{"compound": "trigonal BaMnON", "space_group": "P3₁", "method": "r2SCAN+rVV10", "cell volume [Å³]": 202.3, "number of atoms in the cell": 12}
{"compound": "orthorhombic FeCu₅PtNi", "space_group": "Amm2", "method": "DFT-r2SCAN", "cell volume [Å³]": 193.5, "number of atoms in the cell": 16, "volume per atom [Å³]": 12.09}
{"compound": "tetragonal Ni₃Sb", "space_group": "I4/mmm", "method": "MS-PBEl", "cell volume (8 atoms) [Å³]": 100.1, "volume per atom [Å³]": 12.52}
{"compound": "tetragonal PbSnO₃ (lead metastannate)", "space_group": "P4mm", "method": "vdW-DF", "cell volume [Å³]": 76.56, "number of atoms in the cell": 5, "volume per atom [Å³]": 15.31}
{"compound": "tetragonal Sr₂TaMoO₆", "space_group": "I4/m", "method": "DFT-r2SCAN", "cell volume (Z = 2) [Å³]": 260.4}
{"compound": "tetragonal BaSiN₂", "space_group": "I-42d", "method": "DFT-PBEsol", "cell volume (16 atoms) [Å³]": 227.8, "volume per atom [Å³]": 14.24}
{"compound": "cubic Cs₂AgYCl₆", "space_group": "Fm-3m", "method": "DFT-PBEsol", "cell volume [Å³]": 1184, "number of atoms in the cell": 40}
{"compound": "hexagonal ordered W₀.₅Mo₀.₅Se₂", "space_group": "P-6m2", "method": "PET-OMat-S+D3(BJ) (machine-learned potential)", "cell volume [Å³]": 119.3, "number of atoms in the cell": 6}